At the DFT (LDA) level, Sr3Cr2O8 (R-3m) shows a local spin moment on Cr of 0.68 μ_B.
At the r2SCANh level, α-ZrCr₂ shows a local spin moment on Cr of 3.27 μ_B.
At the B3LYP level, cubic Ca₃Cr₂Si₃O₁₂ (Ia3̄d) shows a local spin moment on Cr of 2.47 μ_B.
According to r2SCAN+rVV10, tetragonal yttrium chromate(V) (I4₁/amd) has a local spin moment on Cr of 0.80 μ_B.